Calculated properties

Within DFT (PBEsol), Heusler MnCu₂In is found to have a density of states within about 0.2 eV of the Fermi energy of 0.344 states/eV per atom, an average electron speed at the Fermi level of 7.642 10⁵ m/s, a spin polarisation near the Fermi level of -7.22 % and a largest single-site spin moment (m_max) of 3.608 Bohr magnetons.
Within DFT (r2SCAN), TiCr₃N₄ [Pm-3m] (remark: not the ground state) is found to have a ΔE_f of -1.08 eV atom⁻¹.
Electrons in Sc4GeTe4 [C2/m] was studied in r2SCAN + SOC (remark: The undoped crystal's own electrons and holes change the coefficient by 10 μV/K or more up to 10²⁰ per cm³ at 300 K, up to 10²¹ at 600 K and up to 10²¹ at 900 K, and the second set's often at heavier doping and lower temperature too. Those values hang on the overlap, and on giving electrons and holes the same relaxation time. r2SCAN can close a real gap. HSE06 gives these bands no gap), where its Seebeck coefficient at 300 K and a carrier concentration of 1e+18 cm⁻³ equals -21 μV/K, its Seebeck coefficient at 300 K and a carrier concentration of 1e+19 cm⁻³ equals -21 μV/K, its Seebeck coefficient at 300 K and a carrier concentration of 1e+20 cm⁻³ equals -22 μV/K and its Seebeck coefficient at 300 K and a carrier concentration of 1e+21 cm⁻³ equals -19 μV/K.
Within r2SCAN shifted to the HSE06 gap, Pb₂EuSbO₆ [R-3] is found to have a long-wavelength refractive index of 2.18, an electronic contribution to the dielectric constant of 4.74, a refractive index at 589 nm of 2.28, a birefringence in the long-wavelength limit of 0.023, a birefringence at 589 nm of 0.057 and a photon energy at which the direct absorption coefficient reaches 1 μm⁻¹ of 2.61 eV.